Simulation summary

According to r2SCAN meta-GGA, Cu5Sn4 with Pb on 6 of 12 Sn sites (remark: it fails the test of stability) has a volume change on forming from the elements of -5.11 %, a heat of formation of 0.0507 eV/atom and an energy above competing phases of 0.0737 eV/atom.
At the r2SCAN meta-GGA level, MnCo<sub>3</sub>P<sub>4</sub> [#6] shows an energy above hull of 32 meV/atom, a cohesive energy of 4.40 eV/atom, a states at Fermi level of 0.19 per eV per atom, an unenhanced Sommerfeld coefficient of 3.60 mJ/(mol K²) and a density of 6.51 g/cm³.
According to r2SCAN meta-GGA, ordered ScMg<sub>0.5</sub>Zn<sub>0.5</sub>Au<sub>2</sub> [#166] has an energy above hull of 24 meV/atom, a cohesive energy of 3.82 eV/atom, a states at Fermi level of 0.46 per eV per atom, an unenhanced Sommerfeld coefficient of 4.36 mJ/(mol K²), a density of 11.25 g/cm³ and a formation energy with spin-orbit coupling of -0.729 eV/atom.
According to r²SCAN+rVV10, Ag<sub>2</sub>RuBr<sub>6</sub> [#148] has an energy above hull of 0.0 meV/atom, a cohesive energy of 2.83 eV/atom, a states at Fermi level of 0.43 per eV per atom, an unenhanced Sommerfeld coefficient of 9.18 mJ/(mol K²) and a density of 5.66 g/cm³.